[r²SCAN+rVV10] thorium ditelluride [Pnma]: unit cell volume = 378.1 Å³, number of atoms in the cell = 12
[r²SCANh] YBi2TaO7 [Imma]: unit cell volume (44 atoms) = 625.7 Å³, volume per atom = 14.22 Å³
[DFT (r2SCAN)] U2Ni21B6 [Fm-3m]: unit cell volume = 1174 Å³, number of formula units Z = 4, volume per atom = 10.12 Å³
[DFT (r2SCAN)] Al8C3N4 [R-3m]: unit cell volume (hexagonal axes, Z = 3) = 495.0 Å³
[PET-MAD-S 1.6 (machine-learned potential)] Au3In3N2Sb2 [P4mm]: unit cell volume (Z = 1) = 207.1 Å³, volume per atom = 20.71 Å³
[r²SCAN+rVV10] Mo19S32 [R3m]: unit cell volume (hexagonal axes) = 2860 Å³, number of atoms in the cell = 153
[PET-MAD-S 1.6 (machine-learned potential)] PbPd2As2 [P4/nmm]: unit cell volume (Z = 2) = 199.2 Å³
[PBE+D3(BJ)] Hf2ZrSe4Te2 [C2/m]: unit cell volume = 467.7 Å³, number of formula units Z = 2
[mBEEF] Os2B3 [P6_3/mmc]: unit cell volume (Z = 2) = 93.59 Å³, volume per atom = 9.359 Å³
[r²SCAN+D4] GaTe2S4Cl3 [P-1]: unit cell volume (20 atoms) = 594.0 Å³
[DFT (r2SCAN)] Mn4CoGe [P4_2/mmc]: unit cell volume = 328.3 Å³, number of atoms in the cell = 24
[DFT (r2SCAN)] KIn4 [I4/mmm]: unit cell volume (Z = 2) = 299.4 Å³, volume per atom = 29.94 Å³